At the r²SCAN level, Li₂CaPaF₈ (I4̄, no. 82) shows a number of electrons in occupied 6d states per Pa atom of 1.1, a DOS-weighted average of E − E_VBM over occupied Pa 6d states of -7.62 eV, a number of electrons in occupied 5f states per Pa atom of 1.6, a DOS-weighted average of E − E_VBM over occupied Pa 5f states of -2.51 eV, a number of electrons in occupied 2p states per F atom of 5.6 and a DOS-weighted average of E − E_VBM over occupied F 2p states of -6.53 eV.

According to r²SCAN, Sc₆SnAs₂S₃ (C2/m, no. 12) has a number of electrons in occupied 3d states per Sc atom of 1.9, an occupied Sc 3d band centre relative to EF of -3.12 eV, a number of electrons in occupied 5s states per Sn atom of 1.4, an occupied Sn 5s band centre relative to EF of -7.72 eV, a number of electrons in occupied 5p states per Sn atom of 3.2 and an occupied Sn 5p band centre relative to EF of -2.07 eV.

At the r²SCAN level, Zr₆FeCo₅ (Cmmm, no. 65) shows a number of electrons in occupied 4d states per Zr atom of 3.2, an occupied Zr 4d band centre relative to EF of -2.36 eV, a number of electrons in occupied 3d states per Fe atom of 6.9, an occupied Fe 3d band centre relative to EF of -1.67 eV, a number of electrons in occupied 3d states per Co atom of 7.8 and an occupied Co 3d band centre relative to EF of -2.40 eV.

At the r²SCAN+rVV10 level, RbK₂Cu₃Sb₂ (R3̄m, no. 166) shows a number of electrons in occupied 4p states per Rb atom of 6.0, a DOS-weighted average of E − E_VBM over occupied Rb 4p states of -11.82 eV, a number of electrons in occupied 3p states per K atom of 6.0, a DOS-weighted average of E − E_VBM over occupied K 3p states of -14.30 eV, a number of electrons in occupied 3d states per Cu atom of 9.8 and a DOS-weighted average of E − E_VBM over occupied Cu 3d states of -1.82 eV.

At the r²SCAN+rVV10 level, Rb₃Cl₂F (Immm, no. 71) shows a number of electrons in occupied 4p states per Rb atom of 6.0, a DOS-weighted average of E − E_VBM over occupied Rb 4p states of -8.20 eV, a number of electrons in occupied 3p states per Cl atom of 5.8, a DOS-weighted average of E − E_VBM over occupied Cl 3p states of -0.41 eV, a number of electrons in occupied 2p states per F atom of 5.8 and a DOS-weighted average of E − E_VBM over occupied F 2p states of -0.73 eV.

According to r²SCAN, Ta₂Mn₂Ir₂GaAl (P4̄m2, no. 115) has a number of electrons in occupied 5d states per Ta atom of 3.9, a DOS-weighted average of E − E_VBM over occupied Ta 5d states of -3.66 eV, a number of electrons in occupied 3d states per Mn atom of 6.1, a DOS-weighted average of E − E_VBM over occupied Mn 3d states of -1.45 eV, a number of electrons in occupied 5d states per Ir atom of 7.9 and a DOS-weighted average of E − E_VBM over occupied Ir 5d states of -4.21 eV.

According to r²SCAN, NaSeO₂Cl (P2₁/m, no. 11) has a number of electrons in occupied 4p states per Se atom of 2.1, a DOS-weighted average of E − E_VBM over occupied Se 4p states of -5.01 eV, a number of electrons in occupied 3p states per Cl atom of 5.7, a DOS-weighted average of E − E_VBM over occupied Cl 3p states of -0.50 eV, a number of electrons in occupied 2p states per O atom of 4.7 and a DOS-weighted average of E − E_VBM over occupied O 2p states of -3.04 eV.

At the r²SCAN level, HfZr₅Zn₄ (P4/mmm, no. 123) shows a number of electrons in occupied 5d states per Hf atom of 3.0, an occupied Hf 5d band centre relative to EF of -1.37 eV, a number of electrons in occupied 4d states per Zr atom of 3.4, an occupied Zr 4d band centre relative to EF of -1.67 eV, a number of electrons in occupied 3d states per Zn atom of 9.9 and an occupied Zn 3d band centre relative to EF of -7.33 eV.

At the r²SCAN+rVV10 level, PbH₂F₆ (C2/c, no. 15) shows a number of electrons in occupied 6s states per Pb atom of 0.8, a DOS-weighted average of E − E_VBM over occupied Pb 6s states of -6.03 eV, a number of electrons in occupied 6p states per Pb atom of 0.7, a DOS-weighted average of E − E_VBM over occupied Pb 6p states of -2.84 eV, a number of electrons in occupied 1s states per H atom of 0.3 and a DOS-weighted average of E − E_VBM over occupied H 1s states of -5.05 eV.

According to r²SCAN, MoFe₃Pt₄ (Pmma, no. 51) has a number of electrons in occupied 4d states per Mo atom of 5.3, an occupied Mo 4d band centre relative to EF of -3.21 eV, a number of electrons in occupied 3d states per Fe atom of 6.5, an occupied Fe 3d band centre relative to EF of -3.34 eV, a number of electrons in occupied 5d states per Pt atom of 8.9 and an occupied Pt 5d band centre relative to EF of -4.03 eV.

At the r²SCAN+rVV10 level, TeO₂ (C2/c, no. 15) shows a number of electrons in occupied 5s states per Te atom of 1.5, a DOS-weighted average of E − E_VBM over occupied Te 5s states of -8.81 eV, a number of electrons in occupied 5p states per Te atom of 1.9, a DOS-weighted average of E − E_VBM over occupied Te 5p states of -4.63 eV, a number of electrons in occupied 2p states per O atom of 4.9 and a DOS-weighted average of E − E_VBM over occupied O 2p states of -3.18 eV.

According to r²SCAN, Gd2Ge2O7 (P-1) has a number of electrons in occupied 4p states per Ge atom of 1.0, a DOS-weighted average of E − E_VBM over occupied Ge 4p states of -3.95 eV, a number of electrons in occupied 2p states per O atom of 5.0 and a DOS-weighted average of E − E_VBM over occupied O 2p states of -2.24 eV.

According to r²SCAN, CsMoSbO₆ (Ima2, no. 46) has a number of electrons in occupied 5p states per Sb atom of 1.0, a DOS-weighted average of E − E_VBM over occupied Sb 5p states of -4.68 eV, a number of electrons in occupied 2p states per O atom of 4.9 and a DOS-weighted average of E − E_VBM over occupied O 2p states of -2.22 eV.

According to r²SCAN, Ti6FeGe2 (P-62m) has a number of electrons in occupied 4p states per Ge atom of 3.2 and an occupied Ge 4p band centre relative to EF of -3.08 eV.

According to r²SCAN, Nb₂W₃Mo₂ (C2/m, no. 12) has a number of electrons in occupied 4d states per Nb atom of 4.2, an occupied Nb 4d band centre relative to EF of -2.43 eV, a number of electrons in occupied 5d states per W atom of 4.9, an occupied W 5d band centre relative to EF of -2.66 eV, a number of electrons in occupied 4d states per Mo atom of 5.2 and an occupied Mo 4d band centre relative to EF of -2.46 eV.

At the r²SCAN level, CuPtAsS2 (Cmc21) shows a number of electrons in occupied 3d states per Cu atom of 9.7, an occupied Cu 3d band centre relative to EF of -2.48 eV, a number of electrons in occupied 5d states per Pt atom of 8.5, an occupied Pt 5d band centre relative to EF of -4.84 eV, a number of electrons in occupied 4s states per As atom of 1.7 and an occupied As 4s band centre relative to EF of -12.22 eV.

According to r²SCAN, MgAl₅ (Amm2, no. 38) has a number of electrons in occupied 3p states per Al atom of 2.2 and an occupied Al 3p band centre relative to EF of -4.19 eV.

According to r²SCAN+rVV10, Na₃La₂SmS₆ (C2/m, no. 12) has a number of electrons in occupied 5d states per La atom of 1.8, a number of electrons in occupied 4f states per La atom of 0.2, a DOS-weighted average of E − E_VBM over occupied La 4f states of -0.74 eV, a number of electrons in occupied 5d states per Sm atom of 1.8, a number of electrons in occupied 3p states per S atom of 4.9 and a DOS-weighted average of E − E_VBM over occupied S 3p states of -1.20 eV.

According to r²SCAN, Zn₉In₃Ga₂ (Immm, no. 71) has a number of electrons in occupied 3d states per Zn atom of 10, an occupied Zn 3d band centre relative to EF of -7.73 eV, a number of electrons in occupied 5s states per In atom of 1.6, an occupied In 5s band centre relative to EF of -4.92 eV, a number of electrons in occupied 5p states per In atom of 2.5 and an occupied In 5p band centre relative to EF of -3.87 eV.

At the r²SCAN level, Zn₂AlO₂N (Cmc2₁, no. 36) shows a number of electrons in occupied 3d states per Zn atom of 9.9, a DOS-weighted average of E − E_VBM over occupied Zn 3d states of -4.75 eV, a number of electrons in occupied 3p states per Al atom of 0.8, a DOS-weighted average of E − E_VBM over occupied Al 3p states of -3.67 eV, a number of electrons in occupied 2p states per O atom of 5.3 and a DOS-weighted average of E − E_VBM over occupied O 2p states of -3.48 eV.

According to r²SCAN+U, MnGeTeO₆ (P3̄1c, no. 163) has a number of electrons in occupied 5s states per Te atom of 0.7, a DOS-weighted average of E − E_VBM over occupied Te 5s states of -10.38 eV, a number of electrons in occupied 5p states per Te atom of 1.3, a DOS-weighted average of E − E_VBM over occupied Te 5p states of -6.12 eV, a number of electrons in occupied 2p states per O atom of 5.0 and a DOS-weighted average of E − E_VBM over occupied O 2p states of -3.40 eV.

At the r²SCAN level, Ta₃Au (P4/mmm, no. 123) shows a number of electrons in occupied 5d states per Ta atom of 4.1, an occupied Ta 5d band centre relative to EF of -2.12 eV, a number of electrons in occupied 5d states per Au atom of 9.4 and an occupied Au 5d band centre relative to EF of -5.54 eV.

According to r²SCAN, CaMgF₄ (Cmc2₁, no. 36) has a number of electrons in occupied 2p states per F atom of 5.8 and a DOS-weighted average of E − E_VBM over occupied F 2p states of -1.27 eV.

At the r²SCAN+rVV10 level, KHC5O4S2 (P21/c) shows a number of electrons in occupied 2p states per O atom of 4.6, a DOS-weighted average of E − E_VBM over occupied O 2p states of -5.10 eV, a number of electrons in occupied 3p states per S atom of 3.7 and a DOS-weighted average of E − E_VBM over occupied S 3p states of -4.79 eV.